DFT results

| Formula | Symmetry | Functional | Result |
|---|---|---|---|
| Bi3SbTe6 | P21/m | DFT (PBEsol) | unit cell volume (Z = 2) 683.1 Å³ |
| CoAgC2 | Amm2, No. 38 | DFT (PBE) | unit cell volume 87.13 Å³; number of formula units Z 2; volume per atom 10.89 Å³ |
| Nb3P4 | Cm, No. 8 | r²SCAN+rVV10 | unit cell volume (140 atoms) 2232 Å³ |
| Ni3Se2 | Cmcm, No. 63 | r2SCAN meta-GGA | unit cell volume (20 atoms) 275.3 Å³ |
| hcp Zn | P63/mmc | PET-OMat-S (machine-learned potential) | unit cell volume (2 atoms) 30.13 Å³ |
| Ga7AlSe5S3 | P3m1, No. 156 | r²SCAN+D3(BJ) | unit cell volume 373.8 Å³; number of formula units Z 1; volume per atom 23.36 Å³ |
| GaGe5 | P-6m2, No. 187 | r2SCAN meta-GGA | unit cell volume 111.5 Å³; number of atoms in the cell 6; volume per atom 18.59 Å³ |
| ScTe | Fm-3m | DFT (PBEsol) | unit cell volume (8 atoms) 194.6 Å³; volume per atom 24.33 Å³ |
| Fe3Co3Ni2 | P4mm, No. 99 | MACE-MPA-0 (machine-learned potential) | unit cell volume 92.15 Å³; number of atoms in the cell 8; volume per atom 11.52 Å³ |
| CsSnF2Br | Cm, No. 8 | DFT-LDA | unit cell volume 265.3 Å³; number of formula units Z 2 |
| HgIn2O4 | Fd-3m, No. 227 | HSE06 hybrid DFT | unit cell volume (56 atoms) 794.1 Å³; volume per atom 14.18 Å³ |
| Y2N | R-3m | r2SCAN meta-GGA | unit cell volume (hexagonal axes, 9 atoms) 190.2 Å³ |
| Sr2Mn3O8 | R-3m, No. 166 | r2SCAN meta-GGA | unit cell volume (hexagonal axes) 490.6 Å³; number of formula units Z 3 |
| MgAl2ZrO6 | R32 | r2SCAN meta-GGA | unit cell volume (hexagonal axes) 282.0 Å³; number of formula units Z 3 |
| RbLi2BN2 | I4/mmm, No. 139 | r2SCAN meta-GGA | unit cell volume (Z = 2) 149.4 Å³; volume per atom 12.45 Å³ |
| Lu2SnSe | R-3m, No. 166 | PET-OMat-S (machine-learned potential) | unit cell volume (hexagonal axes) 309.3 Å³; number of atoms in the cell 12 |
| Sr2Fe2OS2F2 | I4/mmm | r2SCAN meta-GGA | unit cell volume (18 atoms) 291.2 Å³ |
| TiTaNb4N6 | P3m1, No. 156 | PET-OMat-S (machine-learned potential) | unit cell volume 130.0 Å³; number of atoms in the cell 12 |
| Ti2Fe2RhNiAl2 | P-4m2, No. 115 | PET-OMat-S (machine-learned potential) | unit cell volume (Z = 1) 103.2 Å³ |
| Li3PSe4 | Pmn21 | r2SCAN meta-GGA | unit cell volume 371.0 Å³; number of atoms in the cell 16 |
| NbMnNi2Sb2 | P-4m2, No. 115 | r²SCAN+rVV10 | unit cell volume 104.8 Å³; number of atoms in the cell 6 |
| Rb3Cd2SbO6 | C2/m, No. 12 | r2SCAN meta-GGA | unit cell volume (24 atoms) 377.8 Å³ |
| UNi2In | Fm-3m, No. 225 | r2SCAN meta-GGA | unit cell volume (16 atoms) 264.7 Å³; volume per atom 16.54 Å³ |
| CaLa3Cd4Si4 | C2/m, No. 12 | MACE-MPA-0 (machine-learned potential) | unit cell volume 594.2 Å³; number of formula units Z 2 |